Computed values

PET-OMAD-S (machine-learned potential) predicts that trigonal PdAuSnSb (P3m1) has an elastic modulus C44 of 30.76 GPa, a Poisson's ratio from the Hill-averaged bulk and shear moduli of 0.375, an isotropic aggregate V_P of 3.556 km/s, a v_t (polycrystal) of 1.589 km/s and an elastic Debye temperature θ_D of 192.8 K.